At the PBE+D3(BJ) level, GaAlAs2 [P3m1] shows a unit-cell volume of 92.68 Å³, a number of formula units Z of 1 and a volume per atom of 23.17 Å³.
At the WC level, Mg2AlNbO6 [Fm-3m] shows a unit-cell volume (Z = 4) of 434.8 Å³.
At the MACE-MPA-0+D3(BJ) (machine-learned potential) level, CaMg2Bi2 [P-3m1] shows a unit-cell volume (5 atoms) of 146.2 Å³.
At the PBEsol level, Cs2SrF4 [I4/mmm] shows a unit-cell volume (Z = 2) of 328.0 Å³.
At the r2SCANh level, KCaP [F-43m] shows a unit-cell volume (Z = 4) of 369.4 Å³.
At the HSE06 level, Ba2ScFeO6 [Fm-3m] (remark: not the ground state) shows a unit-cell volume (Z = 4) of 506.5 Å³.
At the PBE level, cubic double perovskite Sr2CrReO6 (remark: doubtful) shows a unit-cell volume of 484.7 Å³ and a number of formula units Z of 4.
At the r2SCAN level, CsCu5AuP2 [P4/mmm] shows a unit-cell volume (Z = 1) of 164.9 Å³.
According to r2SCAN+D3(BJ), CaPS3 [R-3] has a unit-cell volume (hexagonal axes) of 701.9 Å³ and a number of formula units Z of 6.
According to r2SCAN, Bi3TeO7 [C2221] has a unit-cell volume of 674.1 Å³, a number of formula units Z of 4 and a volume per atom of 15.32 Å³.
According to HSE12, PtSn4 [Ccce] has a unit-cell volume of 468.2 Å³, a number of atoms in the cell of 20 and a volume per atom of 23.41 Å³.
According to r2SCAN+SOC, BaIr2Cu [R3m] has a unit-cell volume (hexagonal axes, 12 atoms) of 273.4 Å³.
At the r2SCAN level, YGaAs2 [Pmc21] shows a unit-cell volume of 211.9 Å³ and a number of atoms in the cell of 8.
According to r2SCAN+rVV10, PbCl2 [P3m1] has a unit-cell volume (Z = 3) of 272.7 Å³ and a volume per atom of 30.29 Å³.
According to r2SCAN, MnNi3 [P63/mmc] has a unit-cell volume of 89.92 Å³ and a number of formula units Z of 2.
At the PBEsol level, Nd2BeO3 [Immm] shows a unit-cell volume (Z = 2) of 152.0 Å³.
According to HSE06, HgGe4Si3O12 [P63] has a unit-cell volume (Z = 2) of 808.0 Å³.
According to HSE06, YAgSi [P-62m] has a unit-cell volume of 180.4 Å³ and a number of atoms in the cell of 9.
At the PBEsol level, TiHfCo2Si2 [P21/m] shows a unit-cell volume of 160.5 Å³, a number of formula units Z of 2 and a volume per atom of 13.38 Å³.
At the BEEF-vdW level, Li(H2SeO3)(HSeO3) [Pc] shows a unit-cell volume (24 atoms) of 296.2 Å³.
At the r2SCAN level, Tl4GeO4 [I-4] shows a unit-cell volume of 403.7 Å³ and a number of atoms in the cell of 18.
According to r2SCAN, CaMg2As2 [P-3m1] has a unit-cell volume of 116.1 Å³ and a number of atoms in the cell of 5.
At the PBEsol level, HfTi3O8 [Cm] shows a unit-cell volume (24 atoms) of 287.5 Å³.
According to HSE06, MgSnP2 [Pna21] has a unit-cell volume of 399.7 Å³, a number of atoms in the cell of 16 and a volume per atom of 24.98 Å³.
At the OFR2 level, BaPdO3 [C2/m] shows a unit-cell volume of 292.2 Å³ and a number of atoms in the cell of 20.
At the r2SCAN level, YCo2Al2C [P4/mmm] shows a unit-cell volume (Z = 1) of 82.26 Å³.
According to PET-MAD-S 1.6+D3(BJ) (machine-learned potential), InAlPAs [P3m1] has a unit-cell volume of 95.74 Å³ and a number of atoms in the cell of 4.
According to MACE-MPA-0 (machine-learned potential), CdZn3S4 [P-4m2] has a unit-cell volume of 172.7 Å³, a number of atoms in the cell of 8 and a volume per atom of 21.59 Å³.
At the PBE level, LuCr5Al7 [Imm2] shows a unit-cell volume (26 atoms) of 388.4 Å³.
At the r2SCAN level, C [Fd-3m] shows a unit-cell volume (8 atoms) of 45.19 Å³.
According to SevenNet-0+D3(BJ) (machine-learned potential), Hf2ZrTiS4Se4 [C2/m] has a unit-cell volume (24 atoms) of 526.5 Å³.
According to r2SCANh, BiCu16P15N32 [I-4] has a unit-cell volume (128 atoms) of 1256 Å³.